DFT results

the cesium sodium actinium iodide Cs2NaAcI6 in Fm-3m, No. 225 was studied in r²SCAN+rVV10, where its m*_DOS (electrons) equals 2.3 mₑ, its effective density of states for electrons at T = 300 K equals 8.6e+19 per cm³, its energy offset of the second conduction band from the first equals 0.00 eV, its effective hole mass equals 1.4 mₑ, its hole density-of-states effective mass equals 5.8 mₑ and its effective valence band density of states (300 K) equals 3.5e+20 per cm³.

PuBr2F in P6_3/mmc, No. 194 was studied in r²SCAN+rVV10, where its m*_DOS (electrons) equals 22 mₑ, its effective density of states for electrons at T = 300 K equals 2.5e+21 per cm³, its energy distance to the next-lowest conduction band with the same spin orientation equals 0.00 eV, its energy of the opposite-spin conduction band minimum above the CBM equals 1.56 eV, its effective hole mass equals 20 mₑ and its hole density-of-states effective mass equals 16 mₑ.

Within r²SCAN+rVV10, the cesium lutetium selenide CsLuSe2 in P6_3/mmc, No. 194 is found to have a m*_DOS (electrons) of 1.1 mₑ, an effective density of states for electrons at T = 300 K of 2.8e+19 per cm³, an energy offset of the second conduction band from the first of 0.33 eV, an effective hole mass of 0.83 mₑ, a hole density-of-states effective mass of 3.0 mₑ and an effective valence band density of states (300 K) of 1.3e+20 per cm³.

Within r2SCAN, the lithium cadmium hafnium fluoride Li2CdHfF8 in I-4, No. 82 is found to have a m*_DOS (electrons) of 0.74 mₑ, an effective density of states for electrons at T = 300 K of 1.6e+19 per cm³, an energy offset of the second conduction band from the first of 1.01 eV, an effective hole mass of 17 mₑ, a hole density-of-states effective mass of 37 mₑ and an effective valence band density of states (300 K) of 5.7e+21 per cm³.

Within r2SCAN, the copper rhodium sulfide CuRhS2 in R-3m, No. 166 is found to have a m*_DOS (electrons) of 1.2 mₑ, an effective density of states for electrons at T = 300 K of 3.4e+19 per cm³, an energy offset of the second conduction band from the first of 1.78 eV, an effective hole mass of 1.1 mₑ, a hole density-of-states effective mass of 5.4 mₑ and an effective valence band density of states (300 K) of 3.1e+20 per cm³.

Within r²SCAN+rVV10, Er2CI2 in P-3m1, No. 164 is found to have a m*_DOS (electrons) of 1.7 mₑ, an effective density of states for electrons at T = 300 K of 5.5e+19 per cm³, an energy offset of the second conduction band from the first of 3.21 eV, an effective hole mass of 0.71 mₑ, a hole density-of-states effective mass of 1.4 mₑ and an effective valence band density of states (300 K) of 4e+19 per cm³.

WMoTe4 in P-6m2 was studied in r²SCAN+rVV10, where its m*_DOS (electrons) equals 1.9 mₑ, its effective density of states for electrons at T = 300 K equals 6.4e+19 per cm³, its energy offset of the second conduction band from the first equals 0.15 eV, its effective hole mass equals 1.0 mₑ, its hole density-of-states effective mass equals 1.8 mₑ and its effective valence band density of states (300 K) equals 6.3e+19 per cm³.

AmGeO in R-3m, No. 166 was studied in r2SCAN, where its m*_DOS (electrons) equals 4.4 mₑ, its effective density of states for electrons at T = 300 K equals 2.3e+20 per cm³, its energy distance to the next-lowest conduction band with the same spin orientation equals 1.20 eV, its effective hole mass equals 1.0 mₑ, its hole density-of-states effective mass equals 2.6 mₑ and its effective valence band density of states (300 K) equals 1.1e+20 per cm³.

the cesium manganese fluoride Cs4MnF6 in R-3c, No. 167 was studied in r²SCAN+U, where its m*_DOS (electrons) equals 0.32 mₑ, its effective density of states for electrons at T = 300 K equals 4.6e+18 per cm³, its energy distance to the next-lowest conduction band with the same spin orientation equals 0.62 eV, its energy of the opposite-spin conduction band minimum above the CBM equals 0.11 eV, its hole density-of-states effective mass equals 29 mₑ and its effective valence band density of states (300 K) equals 4e+21 per cm³.

Within r2SCAN, Cm2Ta2O7Cl2 in C2/m, No. 12 is found to have a m*_DOS (electrons) of 5.1 mₑ, an effective density of states for electrons at T = 300 K of 2.9e+20 per cm³, an energy distance to the next-lowest conduction band with the same spin orientation of 0.31 eV, an effective hole mass of 14 mₑ, a hole density-of-states effective mass of 14 mₑ and an effective valence band density of states (300 K) of 1.3e+21 per cm³.

the cesium calcium copper bromide Cs2CaCuBr5 in Cmc2_1, No. 36 was studied in r²SCAN+rVV10, where its m*_DOS (electrons) equals 0.38 mₑ, its effective density of states for electrons at T = 300 K equals 6e+18 per cm³, its energy offset of the second conduction band from the first equals 0.37 eV, its effective hole mass equals 3.3 mₑ, its hole density-of-states effective mass equals 5.6 mₑ and its effective valence band density of states (300 K) equals 3.4e+20 per cm³.

Within r2SCAN, Zn2SnO4 in P4122 is found to have a m*_DOS (electrons) of 0.24 mₑ, an effective density of states for electrons at T = 300 K of 3e+18 per cm³, an energy offset of the second conduction band from the first of 2.93 eV, an effective hole mass of 3.4 mₑ, a hole density-of-states effective mass of 11 mₑ and an effective valence band density of states (300 K) of 8.8e+20 per cm³.

Within r²SCAN+U, the yttrium chromium fluoride YCrF6 in Fm-3m, No. 225 is found to have a m*_DOS (electrons) of 4.4 mₑ, an effective density of states for electrons at T = 300 K of 2.4e+20 per cm³, an energy distance to the next-lowest conduction band with the same spin orientation of 0.01 eV, an effective hole mass of 9.8 mₑ, a hole density-of-states effective mass of 10 mₑ and an effective valence band density of states (300 K) of 8.1e+20 per cm³.

RbTb(SeO4)2 in P-3, No. 147 was studied in r2SCAN, where its m*_DOS (electrons) equals 0.60 mₑ, its effective density of states for electrons at T = 300 K equals 1.2e+19 per cm³, its energy offset of the second conduction band from the first equals 1.21 eV, its effective hole mass equals 9.4 mₑ, its hole density-of-states effective mass equals 16 mₑ and its effective valence band density of states (300 K) equals 1.7e+21 per cm³.

Within r2SCAN, barium thiocyanate (Ba(SCN)2) in C2/c, No. 15 is found to have a m*_DOS (electrons) of 4.6 mₑ, an effective density of states for electrons at T = 300 K of 2.5e+20 per cm³, an energy offset of the second conduction band from the first of 0.00 eV, an effective hole mass of 6.6 mₑ, a hole density-of-states effective mass of 9.5 mₑ and an effective valence band density of states (300 K) of 7.4e+20 per cm³.

Within r2SCAN, the calcium copper fluoride Ca2CuF6 in P4_2/mnm, No. 136 is found to have a m*_DOS (electrons) of 9.5 mₑ, an effective density of states for electrons at T = 300 K of 7.4e+20 per cm³, an energy distance to the next-lowest conduction band with the same spin orientation of 0.00 eV, an energy of the opposite-spin conduction band minimum above the CBM of 3.46 eV, an effective hole mass of 39 mₑ and a hole density-of-states effective mass of 26 mₑ.

Within r²SCAN+U, the iron oxide Fe15O16 in P1, No. 1 is found to have a m*_DOS (electrons) of 4.6 mₑ, an effective density of states for electrons at T = 300 K of 2.5e+20 per cm³, an energy distance to the next-lowest conduction band with the same spin orientation of 0.02 eV, an energy of the opposite-spin conduction band minimum above the CBM of 0.17 eV, a hole density-of-states effective mass of 13 mₑ and an effective valence band density of states (300 K) of 1.2e+21 per cm³.

NaPtO(SO4) in C2/c was studied in r2SCAN, where its m*_DOS (electrons) equals 6.1 mₑ, its effective density of states for electrons at T = 300 K equals 3.8e+20 per cm³, its energy distance to the next-lowest conduction band with the same spin orientation equals 0.00 eV, its effective hole mass equals 1.6 mₑ, its hole density-of-states effective mass equals 9.4 mₑ and its effective valence band density of states (300 K) equals 7.2e+20 per cm³.

Within r²SCAN+rVV10, C13H12F3IN2 in P-1 is found to have a m*_DOS (electrons) of 13 mₑ, an effective density of states for electrons at T = 300 K of 1.2e+21 per cm³, an energy offset of the second conduction band from the first of 0.00 eV, an effective hole mass of 18 mₑ, a hole density-of-states effective mass of 9.5 mₑ and an effective valence band density of states (300 K) of 7.3e+20 per cm³.

Within r2SCAN, the yttrium silver copper oxide Y2AgCuO4 in P-6m2, No. 187 is found to have a m*_DOS (electrons) of 0.99 mₑ, an effective density of states for electrons at T = 300 K of 2.5e+19 per cm³, an energy offset of the second conduction band from the first of 1.25 eV, an effective hole mass of 3.5 mₑ, a hole density-of-states effective mass of 7.6 mₑ and an effective valence band density of states (300 K) of 5.2e+20 per cm³.

Within r2SCAN, zinc cadmium selenocyanate (CdZn(SeCN)4) in I-4, No. 82 is found to have a m*_DOS (electrons) of 1.4 mₑ, an effective density of states for electrons at T = 300 K of 4.3e+19 per cm³, an energy offset of the second conduction band from the first of 0.73 eV, an effective hole mass of 6.6 mₑ, a hole density-of-states effective mass of 11 mₑ and an effective valence band density of states (300 K) of 9.2e+20 per cm³.

the yttrium zinc nickel oxide Y2ZnNiO6 in R-3, No. 148 was studied in r²SCAN+U, where its m*_DOS (electrons) equals 5.6 mₑ, its effective density of states for electrons at T = 300 K equals 3.3e+20 per cm³, its energy offset of the second conduction band from the first equals 0.68 eV, its effective hole mass equals 1.8 mₑ, its hole density-of-states effective mass equals 5.6 mₑ and its effective valence band density of states (300 K) equals 3.4e+20 per cm³.

the potassium sodium vanadium sulfide K2NaVS4 in Pmn2_1, No. 31 was studied in r²SCAN+rVV10, where its m*_DOS (electrons) equals 1.9 mₑ, its effective density of states for electrons at T = 300 K equals 6.6e+19 per cm³, its energy offset of the second conduction band from the first equals 0.16 eV, its effective hole mass equals 2.1 mₑ, its hole density-of-states effective mass equals 3.0 mₑ and its effective valence band density of states (300 K) equals 1.3e+20 per cm³.

Within r²SCAN+rVV10, barium hafnium sulfide (BaHfS3) in C2/m, No. 12 is found to have a m*_DOS (electrons) of 0.34 mₑ, an effective density of states for electrons at T = 300 K of 4.9e+18 per cm³, an energy offset of the second conduction band from the first of 1.60 eV, an effective hole mass of 0.74 mₑ, a hole density-of-states effective mass of 2.2 mₑ and an effective valence band density of states (300 K) of 8e+19 per cm³.

K3PrAc2Se6 in C2/m was studied in r²SCAN+rVV10, where its m*_DOS (electrons) equals 1.1 mₑ, its effective density of states for electrons at T = 300 K equals 2.9e+19 per cm³, its energy offset of the second conduction band from the first equals 0.36 eV, its effective hole mass equals 1.5 mₑ, its hole density-of-states effective mass equals 2.0 mₑ and its effective valence band density of states (300 K) equals 7e+19 per cm³.

the cesium potassium cadmium hydride CsK2CdH5 in I4/mcm, No. 140 was studied in r2SCAN, where its m*_DOS (electrons) equals 1.6 mₑ, its effective density of states for electrons at T = 300 K equals 5e+19 per cm³, its energy offset of the second conduction band from the first equals 0.04 eV, its effective hole mass equals 1.4 mₑ, its hole density-of-states effective mass equals 1.7 mₑ and its effective valence band density of states (300 K) equals 5.6e+19 per cm³.

Within r²SCAN+U+rVV10, Fe2HBr6 in P-1, No. 2 is found to have a m*_DOS (electrons) of 15 mₑ, an effective density of states for electrons at T = 300 K of 1.4e+21 per cm³, an energy distance to the next-lowest conduction band with the same spin orientation of 0.00 eV, an effective hole mass of 44 mₑ, a hole density-of-states effective mass of 10 mₑ and an effective valence band density of states (300 K) of 8.1e+20 per cm³.

NaIn2PuI6 in R3 was studied in r²SCAN+rVV10, where its m*_DOS (electrons) equals 8.8 mₑ, its effective density of states for electrons at T = 300 K equals 6.5e+20 per cm³, its energy distance to the next-lowest conduction band with the same spin orientation equals 0.00 eV, its energy of the opposite-spin conduction band minimum above the CBM equals 1.69 eV, its effective hole mass equals 16 mₑ and its hole density-of-states effective mass equals 4.0 mₑ.

Li2MgGeSe4 in Pmn2_1, No. 31 was studied in r2SCAN, where its m*_DOS (electrons) equals 1.2 mₑ, its effective density of states for electrons at T = 300 K equals 3.3e+19 per cm³, its energy offset of the second conduction band from the first equals 0.00 eV, its effective hole mass equals 1.3 mₑ, its hole density-of-states effective mass equals 2.1 mₑ and its effective valence band density of states (300 K) equals 7.8e+19 per cm³.

Within r2SCAN, LaTeF in P6_3/mmc, No. 194 is found to have a m*_DOS (electrons) of 0.36 mₑ, an effective density of states for electrons at T = 300 K of 5.5e+18 per cm³, an energy offset of the second conduction band from the first of 1.15 eV, an effective hole mass of 0.93 mₑ, a hole density-of-states effective mass of 1.5 mₑ and an effective valence band density of states (300 K) of 4.4e+19 per cm³.

Within r2SCAN, the calcium tin oxide Ca2Sn3O8 in P6_3mc, No. 186 is found to have a m*_DOS (electrons) of 0.37 mₑ, an effective density of states for electrons at T = 300 K of 5.6e+18 per cm³, an energy offset of the second conduction band from the first of 1.04 eV, an effective hole mass of 21 mₑ, a hole density-of-states effective mass of 26 mₑ and an effective valence band density of states (300 K) of 3.3e+21 per cm³.

the mercury iron oxide HgFeO3 in P2_1/m, No. 11 was studied in r²SCAN+U+rVV10, where its m*_DOS (electrons) equals 1.4 mₑ, its effective density of states for electrons at T = 300 K equals 4.2e+19 per cm³, its energy distance to the next-lowest conduction band with the same spin orientation equals 1.94 eV, its effective hole mass equals 1.2 mₑ, its hole density-of-states effective mass equals 4.8 mₑ and its effective valence band density of states (300 K) equals 2.6e+20 per cm³.